Computed values

compound, symmetry, system, method, remark, result
Au4Cu4Pd5, I4/m, -, r2SCAN, -, reflectance (450 nm) 55 %; reflectance (550 nm) 61 %; reflectance (633 nm) 64 %; reflectance (650 nm) 65 %
Bi2GdO4I, P4/mmm, -, r2SCAN and PBEsol, -, static dielectric constant 28
AlTa12Si5C6, P-62m, -, PBEsol, -, volume 14 Å³/atom
Ag2CO3, P2_1/m, -, r2SCAN + SOC, "The undoped crystal's own electrons and holes change the coefficient by 10 μV/K or more up to 10¹⁸ per cm³ at 600 K and up to 10¹⁹ at 900 K, and the second set's often at heavier doping and lower temperature too. Those values hang on the gap, and on giving electrons and holes the same relaxation time. r2SCAN usually makes a gap too narrow. HSE06 gives these bands a gap of 1.87 eV", "undoped Seebeck coefficient (best conducting, 600 K) -243 μV/K; undoped Seebeck coefficient (best conducting, 900 K) -166 μV/K; undoped Seebeck coefficient (second, 600 K) 139 μV/K; undoped Seebeck coefficient (second, 900 K) 101 μV/K"
Ti3Si, Pm-3n, -, LDA, -, volume 15 Å³/atom
BiCdSrBaAs, Cmc2_1, -, r2SCAN+rVV10 shifted to the HSE06 gap, -, refractive index at long wavelengths 3.31; electronic permittivity 10.9; refractive index at 589 nm 3.90; birefringence at long wavelengths 0.139; birefringence at 589 nm 0.152; onset of direct absorption at 1 per μm 0.90 eV
PtCoLa2C, P4/mmm, -, MACE-MPA-0 (machine-learned potential), -, formation energy -0.6 eV/atom
C6H18Cl4CoN2, P-1, -, r2SCAN+rVV10, -, mean Bader basin volume (N) 12.5 Å³; mean Bader basin volume (H) 5.5 Å³; mean Bader basin volume (Co) 12.6 Å³; mean Bader basin volume (C) 8.2 Å³; mean Bader basin volume (Cl) 33.1 Å³
Ti2BrI5, Amm2, "Cl substituting for I (site 3 of 3), 1 in 20", r2SCAN+D3(BJ), -, largest spin moment on one atom 0.936 μB
IrSc2Ge, P2_1/m, -, r2SCAN, -, mean Bader charge (Sc) 1.58 e; mean Bader charge (Ir) -2.06 e; mean Bader charge (Ge) -1.09 e
ordered PbSe0.375Te0.25S0.375, P2/m, -, r2SCAN, -, formation energy -0.6 eV/atom
2H-WS2, -, n-type conduction, r2SCAN + SOC, "The undoped crystal's own electrons and holes change the coefficient by 10 μV/K or more up to 10¹⁸ per cm³ at 900 K, and the second set's often at heavier doping and lower temperature too. Those values hang on the gap, and on giving electrons and holes the same relaxation time. r2SCAN usually makes a gap too narrow. HSE06 gives these bands a gap of 1.51 eV", Seebeck coefficient at 900 K (doping 1e+18 per cm³) -705 μV/K; Seebeck coefficient at 900 K (doping 1e+19 per cm³) -544 μV/K; Seebeck coefficient at 900 K (doping 1e+20 per cm³) -348 μV/K; Seebeck coefficient at 900 K (doping 1e+21 per cm³) -166 μV/K
C9H7AgN2, P2_1, -, HSE06, -, computed least direct gap 3.78 eV; computed band gap with spin-orbit coupling 3.78 eV
GaFe8, P-3m1, -, r2SCAN, -, bulk modulus 173 GPa
Zn5Al, Cmmm, -, r2SCAN, -, unscreened plasma energy of free electrons 11.42 eV; least unscreened plasma energy over polarisations 11.09 eV; lowest plasmon 12.84 eV; plasmonic quality −ε1/ε2 at 633 nm 6.9; sunlight absorbed by an opaque piece 9 %; daylight through a 10 nm film 26 %
LaTaRu2, P4/mmm, -, r2SCAN, -, permittivity at 633 nm (ε1) -0.70; permittivity at 633 nm (ε2) 25
amorphous AlPrO3 on GaN, -, -, r2SCAN with hybrid band edges, a learned potential made the glass; 4f levels left out, hole barrier 0.886 eV
Er2TbTl3Te6, C2/m, -, r2SCAN+rVV10, -, volume 34 Å³/atom
1T-PtTe2, -, "ε_[11-20] = +1%, uniaxial", HSE06, -, lowest optical phonon at the zone centre (negative if imaginary) 112.5 cm⁻¹
Tl3CdNa4, P-4m2, -, r2SCAN, -, "spin polarisation of the current, negative for the minority spin 0.00 %; lowest plasma frequency of any direction 3.32 eV; highest plasma frequency of any direction 3.64 eV; resistivity times mean free path 29.7 10⁻¹⁶ Ω m²; resistivity times mean free path, along the best axis 28.2 10⁻¹⁶ Ω m²; resistivity times mean free path, along the worst axis 33.0 10⁻¹⁶ Ω m²"
La5IrAu2N, Cmc21, -, r2SCAN, -, field gradient Vzz (N) 1.50 ×10²¹ V/m²; field gradient's asymmetry (N) 0.53; quadrupole coupling size (N) 0.740 MHz; highest NQR line (N) 0.652 MHz
InScAg2O4, P-3m1, -, r2SCAN + SOC, -, valence spin splitting 0.00 meV; valence spin splitting coefficient α 0.00 eV Å; conduction spin splitting 0.00 meV; conduction spin splitting coefficient α 0.00 eV Å
chalcopyrite MgGeSb2, -, T = 300 K, r2SCAN+rVV10, -, median free path (heat carriers) 170 nm; median speed (heat carriers) 1.9 km/s; median lifetime (heat carriers) 78 ps
Ga2Sc4S, C2/m, -, r2SCAN, -, volume 20 Å³/atom